Simulation summary

| crystal | symmetry | system | theory | result |
|---|---|---|---|---|
| Yb$_{2}$SI$_{2}$ | No. 166 | - | r2SCAN+rVV10 | principal EFG component V$_{zz}$ at the S site -1.56 ×10²¹ V/m²; EFG asymmetry (S) 0.00; magnitude of C$_{Q}$(S) 2.61 MHz; highest zero-field quadrupole resonance frequency of the S nuclei 1.31 MHz; principal EFG component V$_{zz}$ at the I site 6.18 ×10²¹ V/m²; EFG asymmetry (I) 0.00 |
| Sc$_{2}$IrCoGa$_{4}$ (010) surface | No. 38 | 8.1 Å thick film | PET-OMat-S (machine-learned potential) | specific surface energy 1.45 J m-2 |
| CdHg$_{2}$STe$_{2}$ | No. 21 | - | hybrid DFT (HSE06) | wavenumber of the lowest-lying optical phonon at the Brillouin zone centre (negative if imaginary) -32.88 cm^-1 |
| Mo$_{5}$P$_{4}$Te$_{2}$ | No. 160 | spin-orbit: if heavy | the Boltzmann equation for a metal (on r2SCAN's electron-phonon coupling, with PBEsol's spin-orbit correction) | phonon contribution to the electrical resistivity at 300 K at the r2SCAN level, with any spin-orbit coupling (SOC) correction included 28.44 μΩ·cm; smallest principal value of the phonon-limited resistivity tensor at 300 K 18.98 μΩ·cm; electrical resistivity anisotropy ratio (max/min) 492.75; conduction-electron mean free path at 300 K calculated with r2SCAN plus any correction for spin-orbit interaction 9.1 nm; Drude relaxation time at 300 K (r2SCAN, with any spin-orbit correction) 18.0 fs; 300 K resistivity of 8-nm-wide square nanowires from r2SCAN, corrected for spin-orbit interaction where applicable 30.5 μΩ·cm |
| PtCrTe$_{4}$ | No. 10 | - | r2SCAN+rVV10 | ΔE$_{f}$ -0.40 eV/atom |
| Sr$_{2}$NI (strontium nitride iodide) | No. 166 | 300 K | r2SCAN+rVV10 | a-axis lattice thermal conductivity 3.8 W/m·K; κ$_{L}$ along b 3.8 W/m·K; κ$_{L}$ along c 2.6 W/m·K |
| Na$_{3}$Hg$_{2}$F$_{8}$ | No. 12 | - | DFT (r2SCAN) | modulus of the Hg atomic spin moment with SO coupling 0.16 μ_B; total spin moment M$_{spin}$ with spin–orbit coupling (SOC) 0.96 μB per formula unit |
| Fe$_{3}$Ni$_{2}$ (011) surface | No. 71 | top layer Ni, then Fe | DFT (r2SCAN) | azimuthally averaged tensile surface stress 2.5 N/m |